{"formula": "C12H11ClN2O", "sg": "P2_1", "xc": "r2SCAN+rVV10", "V/N [Å^3/atom]": 9.7}